{"formula": "Zn2VSe4", "sg": "I-4", "xc": "DFT-PBEsol", "ΔH_f [eV per atom]": -0.48}
{"formula": "CoNiSn4", "sg": "P4/mmm", "xc": "DFT-r2SCAN", "ΔH_f [eV per atom]": -0.05}
{"formula": "Al2O3", "sg": "P-31c", "xc": "DFT-r2SCAN", "ΔH_f [eV per atom]": -3.22, "observed": "Al2O3 (rhombohedral, R-3c): formation enthalpy -1675.7 kJ/mol (298 K)"}
{"formula": "KZnNpO5", "sg": "C2/c", "xc": "DFT-r2SCAN", "ΔH_f [eV per atom]": -2.30}
{"formula": "Ag2SrGeCl6", "sg": "R3", "xc": "DFT-HSE06", "remark": "doubtful: it includes the strain energy of another functional's geometry", "ΔH_f [eV per atom]": -1.25}
{"formula": "LuIrSn", "sg": "P-62m", "xc": "PET-OMAD-S (machine-learned potential)", "ΔH_f [eV per atom]": -0.86}
{"formula": "In3AsSe6", "sg": "Cm", "xc": "DFT-r2SCAN", "ΔH_f [eV per atom]": -0.51}
{"formula": "ordered Sr0.5Ca0.5S", "sg": "P63/mmc", "xc": "r2SCAN+rVV10", "ΔH_f [eV per atom]": -2.42}
{"formula": "Rh10SnPb", "sg": "C2/m", "xc": "DFT-PBEsol", "remark": "doubtful: it relaxed to a cell whose proportions differ from the given one's by over 8%", "ΔH_f [eV per atom]": -0.04}
{"formula": "BaSr2MnBr8", "sg": "P2/m", "xc": "r2SCAN+U+rVV10", "ΔH_f [eV per atom]": -2.08}
{"formula": "Nd3MgAlS7", "sg": "P63", "xc": "DFT-r2SCAN", "ΔH_f [eV per atom]": -2.06}
{"formula": "Zr5Co4Ni", "sg": "Cmcm", "xc": "DFT-r2SCAN", "ΔH_f [eV per atom]": -0.26}
{"formula": "Ti2Pd2Cu2InGa", "sg": "P-4m2", "xc": "DFT-r2SCAN", "ΔH_f [eV per atom]": -0.44}
{"formula": "MgCd3Te4", "sg": "P-43m", "xc": "r2SCAN+rVV10", "ΔH_f [eV per atom]": -0.64}
{"formula": "HfFeGa", "sg": "P-62m", "xc": "DFT-r2SCAN", "ΔH_f [eV per atom]": -0.35}
{"formula": "La3Tl3S3TeSe2", "sg": "Cm", "xc": "DFT-HSE06", "ΔH_f [eV per atom]": -1.60}
{"formula": "Mg2Ni3B", "sg": "P4332", "xc": "DFT-PBE", "ΔH_f [eV per atom]": -0.24}
{"formula": "TlInSe2O6F2", "sg": "Pm", "xc": "r2SCAN+D3(BJ)-ATM", "ΔH_f [eV per atom]": -1.32}
{"formula": "WNBr3", "sg": "P-1", "xc": "r2SCAN+rVV10", "ΔH_f [eV per atom]": -0.57}
{"formula": "LaRhAuGa2", "sg": "P4/nmm", "xc": "DFT-r2SCAN", "ΔH_f [eV per atom]": -0.79}
{"formula": "Mn2Sn3O8", "sg": "C2/m", "xc": "r2SCAN+U", "ΔH_f [eV per atom]": -1.92}
{"formula": "PtGa2V2Te7", "sg": "R3m", "xc": "r2SCAN+D4", "ΔH_f [eV per atom]": -0.48}
{"formula": "1T-HfTe2", "sg": "P-3m1", "xc": "vdW-DF-cx", "ΔH_f [eV per atom]": -0.81}
{"formula": "PbAl2HfSe6", "sg": "R-3", "xc": "MACE-MPA-0+D3(BJ) (machine-learned potential)", "ΔH_f [eV per atom]": -0.88}